{"formula": "Ba3InSe4Br", "sg": "I4/mcm, no. 140", "case": "antisite Se on the Br sublattice", "xc": "r²SCAN+rVV10 with HSE06 band edges", "zero-phonon transition energy for electron capture by the q = 0 defect [eV]": 2.41, "d_FC (electron capture, initial charge state 0) [eV]": 0.61, "mean phonon energy of the q → q − 1 electron-capture transition with q = 0 [meV]": 12, "lower bound on the Huang–Rhys factor S for electron capture in charge state 0": 49.7, "classical barrier for nonradiative electron capture in the 0 charge state [eV]": 1.34, "luminescence band maximum for radiative capture of an electron by the defect with charge 0 [eV]": 1.80}
{"formula": "CsCdAsSe3", "sg": "P21/c", "case": "Cs vacancy", "xc": "r²SCAN+rVV10 with HSE06 band edges", "remark": "further charges may be stable", "zero-phonon transition energy for electron capture by the q = 0 defect [eV]": 2.28, "d_FC (electron capture, initial charge state 0) [eV]": 0.36, "mean phonon energy of the q → q − 1 electron-capture transition with q = 0 [meV]": 19, "lower bound on the Huang–Rhys factor S for electron capture in charge state 0": 18.3, "classical barrier for nonradiative electron capture in the 0 charge state [eV]": 2.58, "luminescence band maximum for radiative capture of an electron by the defect with charge 0 [eV]": 1.92}
{"formula": "1:2 ordered perovskite Ba3MgTa2O9", "case": "substitutional Li impurity at the Mg site", "xc": "r²SCAN with HSE06 band edges", "zero-phonon transition energy for electron capture by the q = 0 defect [eV]": 4.19, "d_FC (electron capture, initial charge state 0) [eV]": 1.28, "mean phonon energy of the q → q − 1 electron-capture transition with q = 0 [meV]": 52, "lower bound on the Huang–Rhys factor S for electron capture in charge state 0": 24.6, "classical barrier for nonradiative electron capture in the 0 charge state [eV]": 1.65, "luminescence band maximum for radiative capture of an electron by the defect with charge 0 [eV]": 2.91}
{"formula": "ordered Ge0.5Si0.5S2", "sg": "I-4, no. 82", "case": "antisite S on the Ge sublattice", "xc": "r²SCAN with HSE06 band edges", "zero-phonon energy for hole capture at a centre of charge -1 [eV]": 2.21, "d_FC (hole capture, initial charge state -1) [eV]": 0.81, "average vibrational quantum for hole capture by a center of charge -1 [meV]": 24, "lower bound on the HR factor for hole capture at charge -1": 33.3, "crossing-point barrier for nonradiative multiphonon hole capture by the center in charge state -1 [eV]": 0.61, "PL peak position for radiative hole capture by the -1 charge state [eV]": 1.40}
{"formula": "Ag2Zn3F8", "sg": "C2/m", "case": "O on F's site, site 4i at 0.1 0 0.67", "xc": "r²SCAN with HSE06 band edges", "remark": "further charges may be stable", "zero-phonon transition energy for electron capture by the q = 0 defect [eV]": 1.58, "d_FC (electron capture, initial charge state 0) [eV]": 0.94, "mean phonon energy of the q → q − 1 electron-capture transition with q = 0 [meV]": 44, "lower bound on the Huang–Rhys factor S for electron capture in charge state 0": 21.5, "classical barrier for nonradiative electron capture in the 0 charge state [eV]": 0.11, "luminescence band maximum for radiative capture of an electron by the defect with charge 0 [eV]": 0.63}
{"formula": "Zn3TeS2", "sg": "Cc, no. 9", "case": "Zn-site vacancy, Wyckoff site 4a, x = 0.04, y = 0.24, z = 0.5", "xc": "r²SCAN with HSE06 band edges", "zero-phonon transition energy for electron capture by the q = -1 defect [eV]": 1.52, "d_FC (electron capture, initial charge state -1) [eV]": 0.44, "mean phonon energy of the q → q − 1 electron-capture transition with q = -1 [meV]": 18, "lower bound on the Huang–Rhys factor S for electron capture in charge state -1": 24.4, "classical barrier for nonradiative electron capture in the -1 charge state [eV]": 0.67, "luminescence band maximum for radiative capture of an electron by the defect with charge -1 [eV]": 1.08}
{"formula": "cubic Y2O3", "sg": "Ia-3, no. 206", "case": "O self-interstitial", "xc": "r²SCAN with HSE06 band edges", "zero-phonon transition energy for electron capture by the q = 0 defect [eV]": 3.58, "d_FC (electron capture, initial charge state 0) [eV]": 3.77}
{"formula": "ordered LiTa0.5Nb0.5O3", "sg": "R3, no. 146", "case": "substitutional W impurity at the Ta site", "xc": "hybrid DFT (HSE06)", "zero-phonon energy for hole capture at a centre of charge 0 [eV]": 4.10, "d_FC (hole capture, initial charge state 0) [eV]": 1.03, "average vibrational quantum for hole capture by a center of charge 0 [meV]": 88, "lower bound on the HR factor for hole capture at charge 0": 11.7, "crossing-point barrier for nonradiative multiphonon hole capture by the center in charge state 0 [eV]": 2.30, "PL peak position for radiative hole capture by the 0 charge state [eV]": 3.07}
{"formula": "BaAl2O4", "sg": "P6322", "case": "O vacancy, site 2c at 1/3 2/3 0.25", "xc": "r²SCAN with HSE06 band edges", "remark": "further charges may be stable; The perfect crystal gains by a distortion that a defect or a carrier set off in another calculation, so it is probably unstable at 0 K, and these numbers are for the undistorted form", "zero-phonon transition energy for electron capture by the q = +2 defect [eV]": 2.90, "d_FC (electron capture, initial charge state +2) [eV]": 1.87, "mean phonon energy of the q → q − 1 electron-capture transition with q = +2 [meV]": 34, "lower bound on the Huang–Rhys factor S for electron capture in charge state +2": 54.3, "classical barrier for nonradiative electron capture in the +2 charge state [eV]": 0.14, "luminescence band maximum for radiative capture of an electron by the defect with charge +2 [eV]": 1.03}
{"formula": "rhombohedral Ca3SiO5", "sg": "R3m, no. 160", "case": "O-site vacancy, Wyckoff site 3a, x = 0, y = 0, z = 0.94", "xc": "r²SCAN with HSE06 band edges", "remark": "further charges may be stable; The perfect crystal gains by a distortion that a defect or a carrier set off in another calculation, so it is probably unstable at 0 K, and these numbers are for the undistorted form", "zero-phonon energy for hole capture at a centre of charge +1 [eV]": 3.20, "average vibrational quantum for hole capture by a center of charge +1 [meV]": 57}
{"formula": "27R-SiC", "case": "substitutional B impurity at the C site, Wyckoff site 3a, x = 0, y = 0, z = 0.03", "xc": "r²SCAN with HSE06 band edges", "zero-phonon transition energy for electron capture by the q = 0 defect [eV]": 1.88, "d_FC (electron capture, initial charge state 0) [eV]": 0.33, "mean phonon energy of the q → q − 1 electron-capture transition with q = 0 [meV]": 95, "lower bound on the Huang–Rhys factor S for electron capture in charge state 0": 3.5, "classical barrier for nonradiative electron capture in the 0 charge state [eV]": 1.80, "luminescence band maximum for radiative capture of an electron by the defect with charge 0 [eV]": 1.55}
{"formula": "Ca5Si2N6", "sg": "C2/m, no. 12", "case": "Si-site vacancy, Wyckoff site 4i, x = 0.33, y = 0, z = 0.43", "xc": "r²SCAN with HSE06 band edges", "zero-phonon transition energy for electron capture by the q = -3 defect [eV]": 1.88, "d_FC (electron capture, initial charge state -3) [eV]": 0.56, "mean phonon energy of the q → q − 1 electron-capture transition with q = -3 [meV]": 53, "lower bound on the Huang–Rhys factor S for electron capture in charge state -3": 10.6, "classical barrier for nonradiative electron capture in the -3 charge state [eV]": 0.79, "luminescence band maximum for radiative capture of an electron by the defect with charge -3 [eV]": 1.33}
{"formula": "Li2(OH)I", "sg": "Pnma, no. 62", "case": "I self-interstitial", "xc": "r²SCAN with HSE06 band edges", "zero-phonon transition energy for electron capture by the q = 0 defect [eV]": 3.48, "d_FC (electron capture, initial charge state 0) [eV]": 0.97, "mean phonon energy of the q → q − 1 electron-capture transition with q = 0 [meV]": 36, "classical barrier for nonradiative electron capture in the 0 charge state [eV]": 1.61, "luminescence band maximum for radiative capture of an electron by the defect with charge 0 [eV]": 2.50, "FWHM at 300 K of the luminescence from electron capture by a centre of charge 0 [eV]": 0.57}
{"formula": "K2ThSeS2", "sg": "C2/m, no. 12", "case": "K-site vacancy, Wyckoff site 2a, x = 0, y = 0, z = 0", "xc": "r²SCAN+rVV10 with HSE06 band edges", "remark": "further charges may be stable", "zero-phonon transition energy for electron capture by the q = 0 defect [eV]": 2.77, "d_FC (electron capture, initial charge state 0) [eV]": 0.64, "mean phonon energy of the q → q − 1 electron-capture transition with q = 0 [meV]": 22, "lower bound on the Huang–Rhys factor S for electron capture in charge state 0": 29.4, "classical barrier for nonradiative electron capture in the 0 charge state [eV]": 1.80, "luminescence band maximum for radiative capture of an electron by the defect with charge 0 [eV]": 2.14}
{"formula": "Ca4As3", "sg": "Pbam, no. 55", "case": "substitutional Te impurity at the As site, 4g site at (0.14, 0.86, 0)", "xc": "r²SCAN+rVV10 with HSE06 band edges", "remark": "further charges may be stable", "zero-phonon energy for hole capture at a centre of charge 0 [eV]": 0.86, "d_FC (hole capture, initial charge state 0) [eV]": 0.52, "average vibrational quantum for hole capture by a center of charge 0 [meV]": 22, "lower bound on the HR factor for hole capture at charge 0": 23.4, "crossing-point barrier for nonradiative multiphonon hole capture by the center in charge state 0 [eV]": 0.05}
{"formula": "wurtzite GaN", "sg": "P63mc, no. 186", "case": "substitutional Fe impurity at the Ga site", "xc": "DD-RSH-CAM", "zero-phonon energy for hole capture at a centre of charge -1 [eV]": 3.32, "d_FC (hole capture, initial charge state -1) [eV]": 0.61, "average vibrational quantum for hole capture by a center of charge -1 [meV]": 80, "lower bound on the HR factor for hole capture at charge -1": 7.7, "crossing-point barrier for nonradiative multiphonon hole capture by the center in charge state -1 [eV]": 3.00, "PL peak position for radiative hole capture by the -1 charge state [eV]": 2.71}
{"formula": "Ca3(BO3)2", "sg": "R-3c", "case": "interstitial O", "xc": "r²SCAN with HSE06 band edges", "zero-phonon transition energy for electron capture by the q = -1 defect [eV]": 3.90, "d_FC (electron capture, initial charge state -1) [eV]": 2.06, "mean phonon energy of the q → q − 1 electron-capture transition with q = -1 [meV]": 64, "classical barrier for nonradiative electron capture in the -1 charge state [eV]": 0.41, "luminescence band maximum for radiative capture of an electron by the defect with charge -1 [eV]": 1.84, "FWHM at 300 K of the luminescence from electron capture by a centre of charge -1 [eV]": 0.93}
{"formula": "KTP-type RbTiO(PO4)", "case": "substitutional Al impurity at the Ti site, Wyckoff site 4a, x = 0.25, y = 0.76, z = 0.82", "xc": "r²SCAN with HSE06 band edges", "zero-phonon transition energy for electron capture by the q = 0 defect [eV]": 3.45, "d_FC (electron capture, initial charge state 0) [eV]": 1.58, "mean phonon energy of the q → q − 1 electron-capture transition with q = 0 [meV]": 69, "lower bound on the Huang–Rhys factor S for electron capture in charge state 0": 22.8, "classical barrier for nonradiative electron capture in the 0 charge state [eV]": 0.55, "luminescence band maximum for radiative capture of an electron by the defect with charge 0 [eV]": 1.87}
{"formula": "Sr2YSbO6", "sg": "P21/c", "case": "Sb vacancy", "xc": "r²SCAN with HSE06 band edges", "remark": "further charges may be stable", "zero-phonon transition energy for electron capture by the q = -1 defect [eV]": 2.99, "d_FC (electron capture, initial charge state -1) [eV]": 3.11, "mean phonon energy of the q → q − 1 electron-capture transition with q = -1 [meV]": 37, "lower bound on the Huang–Rhys factor S for electron capture in charge state -1": 84.8, "classical barrier for nonradiative electron capture in the -1 charge state [eV]": 0.00}
{"formula": "LiCa7Ge3H3", "sg": "Pnma, no. 62", "case": "H-site vacancy, multiplicity 4, Wyckoff letter c, fractional position 0.25, 0.25, 0.04", "xc": "r²SCAN with HSE06 band edges", "zero-phonon transition energy for electron capture by the q = +1 defect [eV]": 0.78, "d_FC (electron capture, initial charge state +1) [eV]": 0.26, "mean phonon energy of the q → q − 1 electron-capture transition with q = +1 [meV]": 36, "lower bound on the Huang–Rhys factor S for electron capture in charge state +1": 7.3, "classical barrier for nonradiative electron capture in the +1 charge state [eV]": 0.26, "luminescence band maximum for radiative capture of an electron by the defect with charge +1 [eV]": 0.52}
{"formula": "SrAu2S2", "sg": "I41/amd, no. 141", "case": "substitutional Mn impurity at the Sr site", "xc": "r²SCAN+rVV10 with HSE06 band edges", "zero-phonon transition energy for electron capture by the q = +1 defect [eV]": 2.15, "d_FC (electron capture, initial charge state +1) [eV]": 0.57, "mean phonon energy of the q → q − 1 electron-capture transition with q = +1 [meV]": 21, "luminescence band maximum for radiative capture of an electron by the defect with charge +1 [eV]": 1.58, "FWHM at 300 K of the luminescence from electron capture by a centre of charge +1 [eV]": 0.42}
{"formula": "monoclinic Ga2O3", "case": "substitutional N impurity at the O site, Wyckoff site 4i, x = 0.5, y = 0, z = 0.76", "xc": "r²SCAN with HSE06 band edges", "zero-phonon energy for hole capture at a centre of charge -1 [eV]": 3.02, "d_FC (hole capture, initial charge state -1) [eV]": 1.01, "average vibrational quantum for hole capture by a center of charge -1 [meV]": 57, "lower bound on the HR factor for hole capture at charge -1": 17.8, "crossing-point barrier for nonradiative multiphonon hole capture by the center in charge state -1 [eV]": 1.00, "PL peak position for radiative hole capture by the -1 charge state [eV]": 2.01}
{"formula": "Mg5ZnO6", "sg": "C2/m, no. 12", "case": "Mg-site vacancy, 4g site at (0, 0.33, 0)", "xc": "r²SCAN with HSE06 band edges", "remark": "further charges may be stable", "zero-phonon transition energy for electron capture by the q = -1 defect [eV]": 3.84, "d_FC (electron capture, initial charge state -1) [eV]": 0.88, "mean phonon energy of the q → q − 1 electron-capture transition with q = -1 [meV]": 73, "lower bound on the Huang–Rhys factor S for electron capture in charge state -1": 12.0, "classical barrier for nonradiative electron capture in the -1 charge state [eV]": 2.48, "luminescence band maximum for radiative capture of an electron by the defect with charge -1 [eV]": 2.96}
{"formula": "Ca8AsP3I4", "sg": "R-3m, no. 166", "case": "P-site vacancy", "xc": "r²SCAN+rVV10 with HSE06 band edges", "remark": "further charges may be stable", "zero-phonon transition energy for electron capture by the q = +2 defect [eV]": 1.32, "d_FC (electron capture, initial charge state +2) [eV]": 0.42, "mean phonon energy of the q → q − 1 electron-capture transition with q = +2 [meV]": 23, "lower bound on the Huang–Rhys factor S for electron capture in charge state +2": 17.8, "classical barrier for nonradiative electron capture in the +2 charge state [eV]": 0.49, "luminescence band maximum for radiative capture of an electron by the defect with charge +2 [eV]": 0.90}
{"formula": "AgScP2Se6", "sg": "P-31c", "case": "Br on Se's site", "xc": "r²SCAN+rVV10 with HSE06 band edges", "zero-phonon transition energy for electron capture by the q = 0 defect [eV]": 1.41, "d_FC (electron capture, initial charge state 0) [eV]": 0.77, "mean phonon energy of the q → q − 1 electron-capture transition with q = 0 [meV]": 20, "lower bound on the Huang–Rhys factor S for electron capture in charge state 0": 39.1, "classical barrier for nonradiative electron capture in the 0 charge state [eV]": 0.14, "luminescence band maximum for radiative capture of an electron by the defect with charge 0 [eV]": 0.65}
{"formula": "C2H10As2N2O4", "sg": "C2/c", "case": "H vacancy, site 8f at 0.15 0.19 0.95", "xc": "r²SCAN+rVV10 with HSE06 band edges", "zero-phonon transition energy for electron capture by the q = 0 defect [eV]": 3.59, "d_FC (electron capture, initial charge state 0) [eV]": 1.44, "mean phonon energy of the q → q − 1 electron-capture transition with q = 0 [meV]": 120, "classical barrier for nonradiative electron capture in the 0 charge state [eV]": 0.80, "luminescence band maximum for radiative capture of an electron by the defect with charge 0 [eV]": 2.15, "FWHM at 300 K of the luminescence from electron capture by a centre of charge 0 [eV]": 0.99}
{"formula": "Y6SeO12", "sg": "R-3, no. 148", "case": "substitutional Ca impurity at the Y site", "xc": "r²SCAN with HSE06 band edges", "zero-phonon transition energy for electron capture by the q = 0 defect [eV]": 2.68, "d_FC (electron capture, initial charge state 0) [eV]": 1.15, "mean phonon energy of the q → q − 1 electron-capture transition with q = 0 [meV]": 51, "lower bound on the Huang–Rhys factor S for electron capture in charge state 0": 22.5, "classical barrier for nonradiative electron capture in the 0 charge state [eV]": 0.51, "luminescence band maximum for radiative capture of an electron by the defect with charge 0 [eV]": 1.53}
{"formula": "ScSbTe3", "sg": "Pnma", "case": "F on Te's site, site 4c at 0.49 0.25 0.62", "xc": "r²SCAN+rVV10 with HSE06 band edges", "zero-phonon energy for hole capture at a centre of charge -1 [eV]": 0.68, "d_FC (hole capture, initial charge state -1) [eV]": 0.34, "average vibrational quantum for hole capture by a center of charge -1 [meV]": 11, "lower bound on the HR factor for hole capture at charge -1": 30.7, "crossing-point barrier for nonradiative multiphonon hole capture by the center in charge state -1 [eV]": 0.09, "PL peak position for radiative hole capture by the -1 charge state [eV]": 0.34}
{"formula": "Ca5Bi3F", "sg": "I4/mcm, no. 140", "case": "antisite Bi on the F sublattice", "xc": "r²SCAN+rVV10 with HSE06 band edges", "remark": "further charges may be stable", "zero-phonon transition energy for electron capture by the q = 0 defect [eV]": 0.23, "d_FC (electron capture, initial charge state 0) [eV]": 0.30, "mean phonon energy of the q → q − 1 electron-capture transition with q = 0 [meV]": 13, "lower bound on the Huang–Rhys factor S for electron capture in charge state 0": 23.5, "classical barrier for nonradiative electron capture in the 0 charge state [eV]": 0.00}
{"formula": "CdSnSbP", "sg": "Cc", "case": "Ni on Sn's site", "xc": "r²SCAN+rVV10 with HSE06 band edges", "zero-phonon transition energy for electron capture by the q = 0 defect [eV]": 0.31, "d_FC (electron capture, initial charge state 0) [eV]": 0.09, "luminescence band maximum for radiative capture of an electron by the defect with charge 0 [eV]": 0.22, "FWHM at 300 K of the luminescence from electron capture by a centre of charge 0 [eV]": 0.16}
{"formula": "BaS3", "sg": "P-421m, no. 113", "case": "substitutional As impurity at the S site, multiplicity 2, Wyckoff letter c, fractional position 0, 0.5, 0.21", "xc": "r²SCAN+rVV10 with HSE06 band edges", "zero-phonon energy for hole capture at a centre of charge -1 [eV]": 1.28, "d_FC (hole capture, initial charge state -1) [eV]": 0.38, "average vibrational quantum for hole capture by a center of charge -1 [meV]": 29, "lower bound on the HR factor for hole capture at charge -1": 13.1, "crossing-point barrier for nonradiative multiphonon hole capture by the center in charge state -1 [eV]": 0.53, "PL peak position for radiative hole capture by the -1 charge state [eV]": 0.90}
{"formula": "Rb2Li14Pb3O14", "sg": "Immm, no. 71", "case": "Pb-site vacancy, Wyckoff site 4i, x = 0, y = 0, z = 0.23", "xc": "r²SCAN with HSE06 band edges", "zero-phonon transition energy for electron capture by the q = +1 defect [eV]": 2.07, "d_FC (electron capture, initial charge state +1) [eV]": 0.95, "mean phonon energy of the q → q − 1 electron-capture transition with q = +1 [meV]": 63, "lower bound on the Huang–Rhys factor S for electron capture in charge state +1": 15.2, "classical barrier for nonradiative electron capture in the +1 charge state [eV]": 0.33, "luminescence band maximum for radiative capture of an electron by the defect with charge +1 [eV]": 1.12}